DFT results

Compound & Space group & Case & Method & Result \\
\hline
Na3OCl & Pm-3m & (210) surface, ending in half a plane of NaCl over Na2O & r2SCAN & surface energy 0.59 J m-2 \\
Cs2NaYBr6 & P21/c & - & r²SCAN+rVV10 & computed minimum direct energy gap 4.73 eV \\